PtAg3 (Pm-3m, no. 221), (100) surface, PtAg termination above 2 Ag / r2SCAN / vacuum work function: 5.01 eV
ScNiSi3 (Cmmm), (001) surface, ending in ScSi over NiSi2 / r2SCAN / vacuum work function: 3.91 eV